Simulation summary

formula & space group & case & method & remark & result \\
\hline
CaAg5Zn2 & Immm, no. 71 & - & r2SCAN & - & reflectance (λ = 450 nm) 78 %; reflectance (λ = 550 nm) 83 %; reflectance (λ = 633 nm) 85 %; reflectance (λ = 650 nm) 85 % \\
(101)-oriented alpha-tungsten monoboride surface & I4_1/amd, no. 141 & terminated by half a plane of B, with B beneath & r2SCAN & - & electron work function 4.92 eV \\
ZnSnP2O7 & P-1 & - & r2SCAN & - & convex hull distance ΔE_hull 39 meV atom⁻¹; cohesive energy of the solid 4.94 eV/atom; density 3.87 g cm⁻³; formation enthalpy with spin-orbit coupling -2.082 eV/atom \\
ZrPd5Zn & P4/mmm, no. 123 & - & PBEsol & without LO-TO splitting & highest Γ-point phonon frequency 248 1/cm \\
Tl3SCl & C2/m, no. 12 & - & r²SCAN+SOC & - & valence-band spin splitting 0.00 meV; spin-splitting parameter α of the valence band 0.00 eV Å; energy separation of the spin-split conduction bands 0.00 meV; linear spin-splitting coefficient of the conduction band 0.00 eV Å \\
K2AgRhBr6 & P-3m1, no. 164 & - & r²SCAN+rVV10 & - & dNN(Rh–Br) 2.51 Å; dNN(Ag–Br) 2.82 Å; dNN(K–Br) 3.42 Å \\
SrCuSb & P6_3/mmc, no. 194 & Sn_Sb, under the most favorable growth conditions for the defect & r²SCAN+rVV10 with HSE06 band edges & - & energy of defect formation with the Fermi level at the gap centre -0.10 eV \\
C10H21ClN2O & P2_1, no. 4 & - & r²SCAN+rVV10 & - & convex hull distance ΔE_hull 116 meV atom⁻¹; cohesive energy of the solid 4.25 eV/atom; density 1.28 g cm⁻³ \\